DFT results

crystal & space group & theory & result \\
\hline
Pt3In2Sn2 & C2/m, #12 & DFT (r2SCAN) & mean net atomic charge of Pt from Bader analysis -0.94 e; mean net atomic charge of In from Bader analysis 0.76 e; mean net atomic charge of Sn from Bader analysis 0.65 e \\
La6IrSb2 & P-62m, #189 & r²SCAN+rVV10 & mean net atomic charge of La from Bader analysis 0.98 e; mean net atomic charge of Ir from Bader analysis -2.31 e; mean net atomic charge of Sb from Bader analysis -1.79 e \\
CaZn3Ge2 & C2/m, #12 & DFT (r2SCAN) & mean net atomic charge of Ca from Bader analysis 1.41 e; mean net atomic charge of Zn from Bader analysis 0.13 e; mean net atomic charge of Ge from Bader analysis -0.90 e \\
V3Cr2Rh & P4/mmm, #123 & DFT (r2SCAN) & mean net atomic charge of V from Bader analysis 0.66 e; mean net atomic charge of Cr from Bader analysis -0.37 e; mean net atomic charge of Rh from Bader analysis -1.23 e \\
RhIrSe6 & P-1, #2 & DFT (r2SCAN) & mean net atomic charge of Rh from Bader analysis 0.29 e; mean net atomic charge of Ir from Bader analysis 0.22 e; mean net atomic charge of Se from Bader analysis -0.08 e \\
Y6GeSi2Se3 & C2/m, #12 & DFT (r2SCAN) & mean net atomic charge of Y from Bader analysis 1.76 e; mean net atomic charge of Ge from Bader analysis -2.04 e; mean net atomic charge of Si from Bader analysis -2.06 e; mean net atomic charge of Se from Bader analysis -1.47 e \\
K2Mg2InCl7 & I4/mmm, #139 & r²SCAN+rVV10 & mean net atomic charge of K from Bader analysis 0.88 e; mean net atomic charge of Mg from Bader analysis 1.74 e; mean net atomic charge of In from Bader analysis 0.84 e; mean net atomic charge of Cl from Bader analysis -0.87 e \\
RbLiI2Br6 & P1, #1 & r²SCAN+rVV10 & mean net atomic charge of Rb from Bader analysis 0.86 e; mean net atomic charge of Li from Bader analysis 0.91 e; mean net atomic charge of I from Bader analysis 0.51 e; mean net atomic charge of Br from Bader analysis -0.47 e \\
Sc3Au4Al7 & C2/m, #12 & DFT (r2SCAN) & mean net atomic charge of Sc from Bader analysis 1.58 e; mean net atomic charge of Au from Bader analysis -3.27 e; mean net atomic charge of Al from Bader analysis 1.19 e \\
Yb2GeSe4 & P2_1/m, #11 & r²SCAN+rVV10 & mean net atomic charge of Yb from Bader analysis 1.56 e; mean net atomic charge of Ge from Bader analysis 0.91 e; mean net atomic charge of Se from Bader analysis -1.01 e \\
Ca2InAlO5 & Cmc21 & DFT (r2SCAN) & mean net atomic charge of Ca from Bader analysis 1.58 e; mean net atomic charge of In from Bader analysis 1.88 e; mean net atomic charge of Al from Bader analysis 2.56 e; mean net atomic charge of O from Bader analysis -1.52 e \\
RbK2NaI4 & P2/m, #10 & r²SCAN+rVV10 & mean net atomic charge of Rb from Bader analysis 0.80 e; mean net atomic charge of K from Bader analysis 0.83 e; mean net atomic charge of Na from Bader analysis 0.88 e; mean net atomic charge of I from Bader analysis -0.84 e \\
MgRhSn3 & C2/m, #12 & DFT (r2SCAN) & mean net atomic charge of Mg from Bader analysis 1.54 e; mean net atomic charge of Rh from Bader analysis -1.49 e; mean net atomic charge of Sn from Bader analysis -0.02 e \\
La2O3 & R-3 & DFT (r2SCAN) & mean net atomic charge of La from Bader analysis 2.10 e; mean net atomic charge of O from Bader analysis -1.40 e \\
MgGa2I8 & C2/m & r²SCAN+rVV10 & mean net atomic charge of Mg from Bader analysis 1.67 e; mean net atomic charge of Ga from Bader analysis 1.05 e; mean net atomic charge of I from Bader analysis -0.47 e \\
Zr2Rh3Zn & P-3m1 & DFT (r2SCAN) & mean net atomic charge of Zr from Bader analysis 1.68 e; mean net atomic charge of Rh from Bader analysis -1.18 e; mean net atomic charge of Zn from Bader analysis 0.19 e \\